DFT results

HSEsol run on NiSnF6 (R-3) (remark: other calculations of this phase find no net moment) finished: magnetic moment = 2.0 μB per formula unit
PBE+U run on EuNi4C (P6/mmm) (remark: another spin order may be lower) finished: total spin moment = 6.76 μB/formula unit